First-principles data

- Rb2BeF4 (rubidium beryllium fluoride) (Pnma): r2SCAN average Bader volume of Rb 24.4 Å^3, average Bader volume of Be 1.3 Å^3, average Bader volume of F 16.0 Å^3
- Hf-Zr-Ni-Sn compound HfZrNi2Sn2 (Pm): r2SCAN average Bader volume of Hf 15.1 Å^3, average Bader volume of Zr 15.0 Å^3, average Bader volume of Ni 17.3 Å^3, average Bader volume of Sn 24.3 Å^3
- Y-Ni-Pd-Ga compound Y2NiPdGa4 (Amm2): r2SCAN average Bader volume of Y 15.3 Å^3, average Bader volume of Ni 16.7 Å^3, average Bader volume of Pd 21.2 Å^3, average Bader volume of Ga 18.3 Å^3
- Zr-Ti-Bi compound Zr3TiBi4 (Pmmn): r²SCAN+rVV10 average Bader volume of Zr 17.8 Å^3, average Bader volume of Ti 14.4 Å^3, average Bader volume of Bi 32.7 Å^3
- SmCrGe3 (samarium chromium germanide) (P6_3/mmc): r2SCAN average Bader volume of Sm 18.5 Å^3, average Bader volume of Cr 11.9 Å^3, average Bader volume of Ge 21.3 Å^3
- K2PaUSe4 (potassium protactinium uranium selenide) (P2/m): r²SCAN+rVV10 average Bader volume of K 21.1 Å^3, average Bader volume of Pa 22.7 Å^3, average Bader volume of U 22.9 Å^3, average Bader volume of Se 36.6 Å^3
- Mg-Fe-Sn compound MgFe4Sn6 (I-42m): r2SCAN average Bader volume of Mg 8.0 Å^3, average Bader volume of Fe 14.3 Å^3, average Bader volume of Sn 25.5 Å^3
- Cu3InSe4 (copper indium selenide) (I-42m): r2SCAN average Bader volume of Cu 14.7 Å^3, average Bader volume of In 20.7 Å^3, average Bader volume of Se 28.3 Å^3
- Au-Tl compound AuTl2 (I4/mcm): r2SCAN average Bader volume of Au 23.3 Å^3, average Bader volume of Tl 26.7 Å^3
- Ti-Fe-Co compound TiFeCo2 (P4/mmm): r2SCAN average Bader volume of Ti 9.6 Å^3, average Bader volume of Fe 11.6 Å^3, average Bader volume of Co 14.2 Å^3
- Ba2LaAg2TaO8 (P4/mmm): r2SCAN average Bader volume of Ag 14.3 Å^3, average Bader volume of Ba 23.4 Å^3, average Bader volume of La 17.4 Å^3, average Bader volume of Ta 9.2 Å^3, average Bader volume of O 13.1 Å^3
- Y3RuGe3 (C2/m): r2SCAN average Bader volume of Y 16.6 Å^3, average Bader volume of Ru 22.0 Å^3, average Bader volume of Ge 25.6 Å^3
- LiTlSnTe2 (C2/m): r²SCAN+rVV10 average Bader volume of Li 4.0 Å^3, average Bader volume of Tl 32.2 Å^3, average Bader volume of Sn 30.9 Å^3, average Bader volume of Te 45.5 Å^3
- Nb-Fe-Cu compound Nb3Fe8Cu (R3m): r2SCAN average Bader volume of Nb 14.6 Å^3, average Bader volume of Fe 12.6 Å^3, average Bader volume of Cu 13.5 Å^3
- Tb2InGe2 (terbium indium germanide) (P4/mbm): r2SCAN average Bader volume of Tb 18.4 Å^3, average Bader volume of In 27.0 Å^3, average Bader volume of Ge 25.1 Å^3
- MgVP2O7 (P-1): r²SCAN+U average Bader volume of Mg 4.9 Å^3, average Bader volume of V 11.1 Å^3, average Bader volume of P 2.6 Å^3, average Bader volume of O 14.1 Å^3